Ag2GaAlTe4 (I-4), window: 150 450 | r²SCAN | frequency of the most intense IR-active phonon from 150 to 450 cm⁻¹ 300 1/cm | band strength A of the most intense infrared absorption within 150–450 cm⁻¹ 528 km/mol per formula unit | volume-normalised total infrared band strength in the range 150–450 cm⁻¹ 4.93 km/mol per Å³ | strength of the most intense infrared absorption line from 150 to 450 cm⁻¹, normalised to the whole-spectrum total 39 % | highest zone-centre vibrational wavenumber excluding the longitudinal-optical (LO) shift 300 1/cm